Calculated properties

r2SCAN meta-GGA gives monoclinic AgGeTeO₆ (space group C2/c) (calculated at 600 K) a phonon frequency at 50% of cumulative κ_lat (grain size 100 nm) of 77 1/cm and a phonon frequency at 90% of cumulative κ_lat (grain size 100 nm) of 270 1/cm. r2SCAN meta-GGA gives rhombohedral ZnSe (zinc(II) selenide) (space group R3m) (calculated at 300 K) a phonon frequency at 50% of cumulative κ_lat (grain size 100 nm) of 68 1/cm and a phonon frequency at 90% of cumulative κ_lat (grain size 100 nm) of 122 1/cm. r2SCAN meta-GGA predicts that CoCr2Se4 (space group C2/m) (at 600 K) has a phonon frequency at 50% of cumulative κ_lat (grain size 100 nm) of 65 1/cm and a phonon frequency at 90% of cumulative κ_lat (grain size 100 nm) of 145 1/cm. r2SCAN meta-GGA predicts that monoclinic Na₃BiMg₂O₆ (space group C2/m) (calculated at 300 K) has a phonon frequency at 50% of cumulative κ_lat (grain size 100 nm) of 95 1/cm and a phonon frequency at 90% of cumulative κ_lat (grain size 100 nm) of 283 1/cm. r2SCAN+rVV10 gives monoclinic Gd₂Cl₃ (gadolinium sesquichloride) (space group C2/m) (calculated at 300 K) a phonon frequency at 50% of cumulative κ_lat (grain size 100 nm) of 55 1/cm and a phonon frequency at 90% of cumulative κ_lat (grain size 100 nm) of 96 1/cm. r2SCAN meta-GGA predicts that tetragonal TbBi₂O₄I (space group P4/mmm) (calculated at 600 K) has a phonon frequency at 50% of cumulative κ_lat (grain size 100 nm) of 71 1/cm and a phonon frequency at 90% of cumulative κ_lat (grain size 100 nm) of 317 1/cm. r2SCAN meta-GGA predicts that rhombohedral Y₂(CN₂)₃ (yttrium carbodiimide) (space group R3̄c) (calculated at 300 K) has a phonon frequency at 50% of cumulative κ_lat (grain size 100 nm) of 63 1/cm. r2SCAN+rVV10 predicts that tetragonal AgAuGa₂Te₄ (space group I4̄) (calculated at 300 K) has a phonon frequency at 50% of cumulative κ_lat (grain size 100 nm) of 38 1/cm and a phonon frequency at 90% of cumulative κ_lat (grain size 100 nm) of 83 1/cm. r2SCAN+rVV10 gives trigonal Rb₆OTe₂ (space group P3̄m1) (calculated at 300 K) a phonon frequency at 50% of cumulative κ_lat (grain size 100 nm) of 34 1/cm and a phonon frequency at 90% of cumulative κ_lat (grain size 100 nm) of 82 1/cm. r2SCAN+rVV10 predicts that monoclinic MnPtS₄ (space group C2/m) (calculated at 300 K) has a phonon frequency at 50% of cumulative κ_lat (grain size 100 nm) of 91 1/cm and a phonon frequency at 90% of cumulative κ_lat (grain size 100 nm) of 163 1/cm. r2SCAN meta-GGA predicts that triclinic AgZn₂WO₆ (space group P1) (calculated at 300 K) has a phonon frequency at 50% of cumulative κ_lat (grain size 100 nm) of 56 1/cm and a phonon frequency at 90% of cumulative κ_lat (grain size 100 nm) of 205 1/cm. r2SCAN+U gives monoclinic Ba₂Ni(BO₃)₂ (space group C2/m) (calculated at 300 K) a phonon frequency at 50% of cumulative κ_lat (grain size 100 nm) of 69 1/cm and a phonon frequency at 90% of cumulative κ_lat (grain size 100 nm) of 212 1/cm. r2SCAN meta-GGA gives tetragonal Ti₂Ni₂AlSb (space group I4̄2d) (calculated at 300 K) a phonon frequency at 50% of cumulative κ_lat (grain size 100 nm) of 91 1/cm and a phonon frequency at 90% of cumulative κ_lat (grain size 100 nm) of 205 1/cm. r2SCAN meta-GGA predicts that tetragonal NaZnP (space group P4/nmm) (calculated at 300 K) has a phonon frequency at 50% of cumulative κ_lat (grain size 100 nm) of 71 1/cm and a phonon frequency at 90% of cumulative κ_lat (grain size 100 nm) of 167 1/cm. r2SCAN+U gives monoclinic SrNi₂F₈ (space group C2) (calculated at 600 K) a phonon frequency at 50% of cumulative κ_lat (grain size 100 nm) of 61 1/cm and a phonon frequency at 90% of cumulative κ_lat (grain size 100 nm) of 375 1/cm. r2SCAN meta-GGA gives orthorhombic KPrF₄ (space group Pnma) (calculated at 300 K) a phonon frequency at 50% of cumulative κ_lat (grain size 100 nm) of 67 1/cm and a phonon frequency at 90% of cumulative κ_lat (grain size 100 nm) of 158 1/cm. r2SCAN+U gives trigonal FeCrIrO₆ (space group P3̄1c) (calculated at 300 K) a phonon frequency at 50% of cumulative κ_lat (grain size 100 nm) of 90 1/cm and a phonon frequency at 90% of cumulative κ_lat (grain size 100 nm) of 218 1/cm. r2SCAN+rVV10 predicts that monoclinic BaSn₃S₆ (space group P2₁/m) (calculated at 300 K) has a phonon frequency at 50% of cumulative κ_lat (grain size 100 nm) of 41 1/cm and a phonon frequency at 90% of cumulative κ_lat (grain size 100 nm) of 118 1/cm. r2SCAN+U predicts that trigonal YCrTeO₆ (space group P3̄1c) (calculated at 300 K) has a phonon frequency at 50% of cumulative κ_lat (grain size 100 nm) of 98 1/cm and a phonon frequency at 90% of cumulative κ_lat (grain size 100 nm) of 260 1/cm. r2SCAN meta-GGA gives Al2GeO4 (space group Ama2) (at 600 K) a phonon frequency at 50% of cumulative κ_lat (grain size 100 nm) of 80 1/cm and a phonon frequency at 90% of cumulative κ_lat (grain size 100 nm) of 314 1/cm. r2SCAN meta-GGA predicts that Ca2MgPtO6 (space group P21/c) (at 600 K) has a phonon frequency at 50% of cumulative κ_lat (grain size 100 nm) of 76 1/cm and a phonon frequency at 90% of cumulative κ_lat (grain size 100 nm) of 205 1/cm. r2SCAN meta-GGA predicts that tetragonal TiGeO₄ (space group I4̄m2) (calculated at 600 K) has a phonon frequency at 50% of cumulative κ_lat (grain size 100 nm) of 135 1/cm and a phonon frequency at 90% of cumulative κ_lat (grain size 100 nm) of 351 1/cm. r2SCAN+U gives monoclinic CuMn(PO₄)₂ (space group P2₁/m) (calculated at 300 K) a phonon frequency at 50% of cumulative κ_lat (grain size 100 nm) of 88 1/cm and a phonon frequency at 90% of cumulative κ_lat (grain size 100 nm) of 331 1/cm. r2SCAN meta-GGA predicts that beta-SrCN2 (space group R-3m) (at 300 K) has a phonon frequency at 50% of cumulative κ_lat (grain size 100 nm) of 82 1/cm and a phonon frequency at 90% of cumulative κ_lat (grain size 100 nm) of 156 1/cm. r2SCAN+rVV10 gives tetragonal Ba₂HBr₂F (space group P4̄m2) (calculated at 300 K) a phonon frequency at 50% of cumulative κ_lat (grain size 100 nm) of 62 1/cm and a phonon frequency at 90% of cumulative κ_lat (grain size 100 nm) of 101 1/cm. r2SCAN+rVV10 predicts that orthorhombic RbPSe₂S (space group Immm) (calculated at 300 K) has a phonon frequency at 50% of cumulative κ_lat (grain size 100 nm) of 34 1/cm and a phonon frequency at 90% of cumulative κ_lat (grain size 100 nm) of 430 1/cm. r2SCAN+rVV10 predicts that orthorhombic HfNBr (hafnium nitride bromide) (space group Pmmn) (calculated at 600 K) has a phonon frequency at 50% of cumulative κ_lat (grain size 100 nm) of 109 1/cm and a phonon frequency at 90% of cumulative κ_lat (grain size 100 nm) of 539 1/cm. r2SCAN meta-GGA gives SnMoO4 (space group I41md) (at 300 K) a phonon frequency at 50% of cumulative κ_lat (grain size 100 nm) of 119 1/cm and a phonon frequency at 90% of cumulative κ_lat (grain size 100 nm) of 242 1/cm. r2SCAN meta-GGA gives α-Sr₂Cu(BO₃)₂ (calculated at 300 K) a phonon frequency at 50% of cumulative κ_lat (grain size 100 nm) of 64 1/cm and a phonon frequency at 90% of cumulative κ_lat (grain size 100 nm) of 164 1/cm. r2SCAN meta-GGA predicts that YNbO4 (space group P2/c) (at 300 K) has a phonon frequency at 50% of cumulative κ_lat (grain size 100 nm) of 105 1/cm and a phonon frequency at 90% of cumulative κ_lat (grain size 100 nm) of 337 1/cm. r2SCAN+U predicts that trigonal NiIrTeO₆ (space group P3̄1c) (calculated at 600 K) has a phonon frequency at 50% of cumulative κ_lat (grain size 100 nm) of 81 1/cm and a phonon frequency at 90% of cumulative κ_lat (grain size 100 nm) of 235 1/cm. r2SCAN meta-GGA gives rhombohedral YZnPO (space group R3̄m) (calculated at 300 K) a phonon frequency at 50% of cumulative κ_lat (grain size 100 nm) of 87 1/cm and a phonon frequency at 90% of cumulative κ_lat (grain size 100 nm) of 158 1/cm.